According to PBEsol, ordered InTe₀.₅S₀.₅ in Pmn2₁ has a formation energy from the elements of -0.36 eV per atom.

According to r2SCAN+rVV10 with HSE06 band edges, zirconium incorporated on the samarium sublattice (ZrSm) in Br₆Na₃Sm in R3̄ (in the growth limit that most favours this defect) has a defect formation energy with EF halfway between the VBM and CBM of -0.11 eV.